Simulation summary

| crystal | space group | functional | result |
|---|---|---|---|
| Ga₁₂NiO₁₉ | P1, triclinic | DFT (r2SCAN) | unit-cell volume 334.7 Å³; number of formula units Z 1 |
| Al₄AsP₃ | P4̄3m, cubic | DFT (LDA) | unit cell volume 165.1 Å³; number of atoms in the cell 8 |
| MoCrSi₃C₅ | R3m, rhombohedral | PET-OMat-S (machine-learned potential) | unit cell volume (hexagonal axes, 30 atoms) 333.3 Å³; volume per atom 11.11 Å³ |
| CoTiO3 | R-3 | r2SCAN+rVV10 | unit cell volume (hexagonal axes, Z = 6) 303.3 Å³; volume per atom 10.11 Å³ |